Simulation summary

CuAsSe (Pbcn), neutral Cu vacancy, site 8d at 0.17 0.48 0.31, Cu-rich by DFT-r2SCAN → ΔE_f -0.11 eV
BaLa2Te4 (Pnma), neutral Ba vacancy, Ba-rich by r2SCAN+rVV10 → ΔE_f 6.11 eV
RbLiHgF6 (P312), neutral Li_i center, supercell size: 27 atoms, reference: pure elements by optB88-vdW (remark: doubtful: it includes the strain energy of another functional's geometry) → ΔE_f -6.17 eV
Cu3FeSe4 (P-43m), neutral V_Se center, supercell size: 32 atoms, reference: pure elements by DFT-PBEsol → ΔE_f 2.25 eV
MnFe3Al4 (I4/mmm), neutral Fe vacancy, Fe-rich by DFT-r2SCAN → ΔE_f 0.44 eV
TaFePt2 (I4/mmm), neutral V_Fe center, supercell size: 36 atoms, reference: pure elements by OFR2 (remark: doubtful: it includes the strain energy of another functional's geometry) → ΔE_f 1.10 eV
InAl2B3N6 (Cm), neutral Al vacancy (4-fold site), 36-atom cell, from the pure elements by DFT-PBEsol → ΔE_f 7.16 eV
ordered Si0.5Ge0.1875Sn0.3125 (P1), neutral V_Si center (site 6 of 8), supercell size: 32 atoms, reference: pure elements by DFT-HSE06 (remark: doubtful: it includes the strain energy of another functional's geometry) → ΔE_f 2.15 eV
Ta5Ge3 (I4/mcm), neutral Ge vacancy, site 4a at 0 0 0.25, Ge-rich by DFT-r2SCAN → ΔE_f 2.05 eV
ZrSnS4 (C2/m), neutral O_i center, supercell size: 36 atoms, reference: pure elements by r2SCAN+D3(BJ) → ΔE_f -0.93 eV
Y5Ir2O12 (C2/m), neutral V_O center, O-rich limit by DFT-r2SCAN → ΔE_f 2.95 eV
PbAs2O6 (P-31m), neutral O vacancy, O-rich by DFT-HSE06 → ΔE_f 3.45 eV